DFT results

Within SevenNet-l3i5 (machine-learned potential), AlSr2NbO6 (space group P4/mmm) (P4/mmm order with 67% unlike pairs) is found to have an energy difference ΔE with respect to the P4/mmm arrangement having 33% dissimilar-atom pairs of -12.99 meV atom⁻¹.